First-principles data

* PdAuSe2 (#166): DFT-r2SCAN Fermi-level density of states 0.52 per eV per atom
* BaAlBi2 (#63): r2SCAN+rVV10 Fermi-level density of states 0.31 per eV per atom
* La2RhGa5 (#63): DFT-r2SCAN Fermi-level density of states 0.33 per eV per atom
* Sr6Ti3MoO14 (#25): r2SCAN+U Fermi-level density of states 0.028 per eV per atom
* NiPd5As4 (#12): DFT-r2SCAN Fermi-level density of states 0.37 per eV per atom
* Sc4Cu2In5 (P2/m): DFT-r2SCAN Fermi-level density of states 0.49 per eV per atom
* Sc2Ge (Pnma): DFT-r2SCAN Fermi-level density of states 0.42 per eV per atom
* Sr2Mg3AlSn4 (#115): DFT-r2SCAN Fermi-level density of states 0.20 per eV per atom
* ScAuZn3 (Imm2): DFT-r2SCAN Fermi-level density of states 0.35 per eV per atom
* Ba3Cu2Au4 (C2/m): DFT-r2SCAN Fermi-level density of states 0.34 per eV per atom
* Ti4Ru5In (#123): DFT-r2SCAN Fermi-level density of states 0.23 per eV per atom
* Ba2Rh2Ga3 (#14): DFT-r2SCAN Fermi-level density of states 0.62 per eV per atom
* LaNi3Zn9 (#12): DFT-r2SCAN Fermi-level density of states 0.46 per eV per atom
* LaPd4Pt2 (#139): DFT-r2SCAN Fermi-level density of states 0.67 per eV per atom
* UZrRh6 (#123): DFT-r2SCAN Fermi-level density of states 0.66 per eV per atom
* Mg2WRh5B2 (#127): DFT-r2SCAN Fermi-level density of states 0.32 per eV per atom
* Mn2TiSe4 (#8): DFT-r2SCAN Fermi-level density of states 0.10 per eV per atom
* BaIn8 (#139): DFT-r2SCAN Fermi-level density of states 0.42 per eV per atom
* Pt2NiAl (#225): DFT-r2SCAN Fermi-level density of states 0.73 per eV per atom
* Sc5Ru4Au (#123): DFT-r2SCAN Fermi-level density of states 0.47 per eV per atom
* BaRhSiN (P4/nmm): DFT-r2SCAN Fermi-level density of states 0.083 per eV per atom
* Y2ScIrGa3Ge2 (#38): DFT-r2SCAN Fermi-level density of states 0.24 per eV per atom
* Sc5PdAu4 (#123): DFT-r2SCAN Fermi-level density of states 0.59 per eV per atom
* Zr3AlB4 (#47): DFT-r2SCAN Fermi-level density of states 0.26 per eV per atom